Calculations on hexagonal Ti4Mn2C5As (#194) with GGA-PBEsol yield a total spin moment of 0.00 μB per formula unit.
With GGA-PBEsol, we obtain for tetragonal MnFeCo3Pt3 (#99) (remark: another spin order may be lower) a total spin moment of 11.21 μB per formula unit.